When the Vac_{Sn}× defect in Ta3V4Sn in P4/mmm, tetragonal (32-atom simulation cell) is calculated with HSEsol, the density of electronic states g(E) within roughly 0.4 eV on either side of the Fermi level is 0.859 states/eV per atom.